Simulation summary

Crystal	Symmetry	Case	Functional	Remark	Result
NaIn2AlF6	Fm-3m	-	r²SCAN	-	decomposition energy ΔEd (compound minus competing phases) 48 meV atom⁻¹
W₃Ni₃C	Fd-3m, #227	compare: mixture	GGA-PBEsol	-	PBEsol band gap 0.00 eV
LiCa₃	Pm-3m, #221	-	GGA-PBE	-	volume per atom 37.6 Å³ per atom
BaSnS₃	Pnma, #62	-	r²SCAN	-	calculated direct gap Eg^dir 1.39 eV
YOBr	P4/nmm, #129	(001) facet	r2SCAN+D4	-	E_vac − E_VBM 7.55 eV
antifluorite Na₂Te	-	-	GGA-PBE	-	magnetization M 0.00 μ_B/atom
YCu4Fe3O12	Im-3	-	r²SCAN	-	largest atomic magnetic moment 2.90 μB; μ_0M_s 0.44 T; absolute DOS spin polarization at EF 49 %; energy of the lowest non-ferromagnetic order relative to the ferromagnetic state 22 meV per magnetic atom
ThOs2Si2	I4/mmm	-	r²SCAN	-	lowest intraband plasma frequency over all polarization directions 3.51 eV; plasma frequency maximized over polarization directions 5.55 eV; rms Fermi velocity 4.99 10⁵ m/s; resistivity × mean free path (ρλ) 14.4 10⁻¹⁶ Ω m²; ρλ figure of merit along the optimum axis 9.2 10⁻¹⁶ Ω m²; resistivity–mean free path product along the least favorable axis 20.1 10⁻¹⁶ Ω m²
ScCuS₂	P3m1, #156	-	PET-OMat-S+D3(BJ) (machine-learned potential)	-	Tr(κL)/3 at 300 K 5.035 W/(m·K); κL (⊥ c, 300 K) 5.600 W/(m·K); c-axis κ_lat at 300 K 3.906 W/(m·K); isotopically pure lattice thermal conductivity κ_pure at 300 K, averaged over x, y and z 5.061 W/(m·K)
CuAl	P63/mmc	-	PW91	-	density of states N(E) averaged over approximately EF ± 0.2 eV 0.325 states/eV per atom; Fermi-surface average of vF 7.493 10⁵ m/s
Ga₂AlP₃	P3m1, #156	neutral vacancy on the aluminum sublattice (site 1 of 2), periodic cell with 36 atoms	GGA-PBEsol	doubtful	net μ_spin per cell 0.105 μB; highest spin moment of any atom 0.017 μB
GdAlWO₆	P-31c, #163	-	HSE	-	ΔHf -2.87 eV/atom